According to r2SCAN, Ni$_{2}$ScB$_{2}$ in C2/c has an absorption of a small sphere in water (400 to 700 nm) of 17 μm²/μm³ and an absorption of a small sphere in water (700 to 1350 nm) of 6.3 μm²/μm³.